When a film of Sn(100) (I4₁/amd) on Cu₃Al(100) (Pmmn) is calculated with r2SCAN+rVV10, the work of separation is 1.79 J/m², the shortest distance across is 2.62 Å and the contact potential is -0.754 eV.
We ran r2SCAN on monoclinic PdAuF₆ (P2₁/c) and found that its net magnetic moment is 0.0 μB per atom.
We ran r2SCAN+rVV10 with HSE06 band edges on a film of NaCl(100) (Fm3̄m) on InBr(010) (Cmcm) and found that its valence offset (film less substrate) is -3.23 eV and its conduction offset (film less substrate) is 2.15 eV.
We ran LDA on trigonal Mg₂CdO₃ (P3̄m1) (biaxial ε∥ = +1.6%, (101̄0) plane) and found that its energy relative to the unstrained cell is 5.371 meV/atom and its mean in-plane stress, positive in tension is 5.069 GPa.
When monoclinic BaCuInF₇ (C2/c) is calculated with r2SCAN+U, the electrons per atom (filled shells, In 5p) is 0.5, the band centre from the valence band top (filled shells, In 5p) is -3.43 eV, the electrons per atom (filled shells, F 2p) is 5.7 and the band centre from the valence band top (filled shells, F 2p) is -2.22 eV.
When the (103) surface of YZrAs (I4/mmm) (ending in Zr over As) is calculated with r2SCAN, the work function is 3.4 eV.
We ran r2SCAN + spin-orbit coupling on orthorhombic C₆H₄F₃N (P2₁2₁2₁) and found that its r2SCAN gap with the coupling is 3.83 eV.
We ran r2SCAN on cubic Y₆Zn₂₃ (Fm3̄m) and found that its elastic constant (C11) is 132 GPa, its elastic constant (C12) is 60.5 GPa and its elastic constant (C44) is 57.3 GPa.